DFT results

compound; space group; method; result
HfAu2; I4/mmm; DFT (r2SCAN); magnetic moment 0.16 μB/formula unit
NaScP2S6; P-31c, trigonal; hybrid DFT (HSE06); total magnetic moment 0.00 μB per formula unit